We ran BEEF-vdW on VNi2Te6 (space group No. 12) and found that its density of states within about 0.2 eV of the Fermi energy is 0.551 states/eV per atom, its spin polarisation in the vicinity of the Fermi level is 28.35 % and its max. atomic spin moment ms is 1.724 Bohr magnetons.
When In3AuBi4 (space group I-42m) (on the lattice of In3AuSb4) is calculated with DFT (r2SCAN), the density of states within about 0.2 eV of the Fermi energy is 0.453 states/eV per atom.
When BaSrCuP2 (space group No. 36) is calculated with DFT-PBEsol, the density of states within about 0.2 eV of the Fermi energy is 0.610 states/eV per atom.
When BaPdAlGa (space group R3m) is calculated with SCAN+rVV10, the density of states within about 0.2 eV of the Fermi energy is 0.729 states/eV per atom and the avg. Fermi velocity vF is 3.844 10⁵ m/s.
We ran v2-sregTM on La3Al4Ge2 (space group No. 12) and found that its density of states within about 0.2 eV of the Fermi energy is 0.358 states/eV per atom.
We ran DFT-PBEsol on L12 CrPt3 (space group Pm-3m) and found that its density of states within about 0.2 eV of the Fermi energy is 1.185 states/eV per atom, its avg. Fermi velocity vF is 3.252 10⁵ m/s, its spin polarisation in the vicinity of the Fermi level is 56.51 % and its max. atomic spin moment ms is 2.648 Bohr magnetons. As measured, it has an ordered moment of 2.22 μB (for Cr, 300 K, ordered alloy).
When a (010)-cut slab of Ga (around 12 angstroms thick, outermost gallium swapped out for indium) is calculated with DFT (r2SCAN) (remark: doubtful), the density of states within about 0.2 eV of the Fermi energy is 0.368 states/eV per atom.
We ran DFT (r2SCAN) on the (10-10) surface of Mg4Pd2Ag3 (space group No. 164) (film 7.8 angstroms in thickness) (remark: doubtful) and found that its density of states within about 0.2 eV of the Fermi energy is 0.344 states/eV per atom.
When RhSb (space group No. 194) is calculated with BEEF-vdW, the density of states within about 0.2 eV of the Fermi energy is 0.532 states/eV per atom and the avg. Fermi velocity vF is 6.727 10⁵ m/s.
When MoVP (space group No. 189) is calculated with DFT-PBEsol, the density of states within about 0.2 eV of the Fermi energy is 0.795 states/eV per atom.
When Sc4PtAg3 (space group No. 123) is calculated with hybrid DFT (HSE06), the density of states within about 0.2 eV of the Fermi energy is 0.614 states/eV per atom.
We ran DFT (r2SCAN) on Sc4AsSb2Bi (space group No. 10) (-3.6% biaxial strain parallel to (001), zero out-of-plane strain) and found that its density of states within about 0.2 eV of the Fermi energy is 0.155 states/eV per atom, its elastic strain energy is 35.36 meV per atom and its mean in-plane stress σ∥ (positive = tensile) is -6.904 GPa.
We ran DFT-PBEsol on CrSi2-type TaGe2 and found that its density of states within about 0.2 eV of the Fermi energy is 0.371 states/eV per atom.
We ran LAK on Cu2HgPbS2Se2 (space group Fmm2) and found that its density of states within about 0.2 eV of the Fermi energy is 0.243 states/eV per atom.
We ran DFT-PBEsol on Sc6PtAl2 (space group No. 189) (using the Hf6PtAl2 cell parameters) and found that its density of states within about 0.2 eV of the Fermi energy is 1.424 states/eV per atom.
We ran rMS-RPBEl on the (0 1 0) surface of VMo4 (space group No. 12) (film 6.6 angstroms in thickness) and found that its density of states within about 0.2 eV of the Fermi energy is 1.080 states/eV per atom.
We ran DFT (r2SCAN) on TiV2C2 (space group Immm) and found that its density of states within about 0.2 eV of the Fermi energy is 0.379 states/eV per atom, its direction-averaged ωp is 3.678 eV and its orientation-averaged ρλ product is 15.38 10⁻¹⁶ Ω m².
We ran hybrid DFT (HSE06) on CrPb4 (space group Im-3m) (remark: not the ground state) and found that its density of states within about 0.2 eV of the Fermi energy is 0.491 states/eV per atom, its spin polarisation in the vicinity of the Fermi level is 27.81 % and its max. atomic spin moment ms is 3.975 Bohr magnetons.
When NaIn2TiCl6 (space group No. 148) is calculated with PBEsol+SOC, the density of states within about 0.2 eV of the Fermi energy is 0.710 states/eV per atom, the max. atomic spin moment ms is 0.864 Bohr magnetons and the magnitude of the largest atomic orbital magnetic moment is 0.048 Bohr magnetons.
We ran SCAN on Sn5Ge2Si3 (space group No. 44) (under biaxial strain of -2.4% in the (100) plane) and found that its density of states within about 0.2 eV of the Fermi energy is 0.105 states/eV per atom.
When Ni5Si (space group Cmmm) is calculated with PBEsol+SOC, the density of states within about 0.2 eV of the Fermi energy is 1.252 states/eV per atom, the max. atomic spin moment ms is 0.057 Bohr magnetons and the magnitude of the largest atomic orbital magnetic moment is 0.004 Bohr magnetons.
When TiZn2Si (space group No. 123) is calculated with AM05, the density of states within about 0.2 eV of the Fermi energy is 0.298 states/eV per atom and the avg. Fermi velocity vF is 6.212 10⁵ m/s.
We ran DFT-PBEsol on the (10-10) surface of Ta2NiAl3 (space group P63/mmc) (13.2 Å film) and found that its density of states within about 0.2 eV of the Fermi energy is 0.583 states/eV per atom.
We ran v2-sregTM on W3Rh5 (space group No. 38) (under 6 GPa) and found that its density of states within about 0.2 eV of the Fermi energy is 0.779 states/eV per atom.
When RuWCN (space group No. 31) is calculated with HSEsol, the density of states within about 0.2 eV of the Fermi energy is 0.315 states/eV per atom.
We ran WC on L10 VRh and found that its density of states within about 0.2 eV of the Fermi energy is 1.103 states/eV per atom and its avg. Fermi velocity vF is 4.340 10⁵ m/s.
When Ta2PdSb3 (space group No. 115) is calculated with TPSS, the density of states within about 0.2 eV of the Fermi energy is 0.666 states/eV per atom.
When Sr4Sn3Si (space group No. 25) (-1.5% [001] uniaxial strain) is calculated with TM, the density of states within about 0.2 eV of the Fermi energy is 0.434 states/eV per atom.
We ran DFT-PBEsol on the (1 0 0) surface of Mo2BC (space group No. 63) (film 7.7 angstroms in thickness) and found that its density of states within about 0.2 eV of the Fermi energy is 0.567 states/eV per atom.
We ran HSE12s on Au3Zn (space group No. 187) and found that its density of states within about 0.2 eV of the Fermi energy is 0.231 states/eV per atom and its avg. Fermi velocity vF is 12.47 10⁵ m/s.
When B2 FeSi (under 6 GPa) is calculated with GW (G0W0 from PBEsol), the density of states within about 0.2 eV of the Fermi energy is 0.074 states/eV per atom.
When NbCo3Si2 (space group P4/mmm) (on the lattice of NbCo3Al2) is calculated with DFT-PBEsol, the density of states within about 0.2 eV of the Fermi energy is 0.653 states/eV per atom, the spin polarisation in the vicinity of the Fermi level is 8.72 % and the max. atomic spin moment ms is 0.410 Bohr magnetons.